Calculated properties

yttrium iron garnet (Fe<sub>5</sub>Y<sub>3</sub>O<sub>12</sub>) by revPBE → unit cell dimension a 12.511 Å [observed: a = 12.38 Å (garnet, undoped)]
Cu<sub>3</sub>SbS<sub>4</sub> in Pmn2<sub>1</sub>, No. 31, In-for-Sb substitution (In<sub>Sb</sub>), 1 in 4 by DFT (r2SCAN) → unit cell dimension a 7.532 Å, length of lattice vector b 6.531 Å, c 6.273 Å, ⟨d<sub>NN</sub>⟩ (dopant site, 4-fold coordination) 2.468 Å, change in cell volume per atom -0.325 %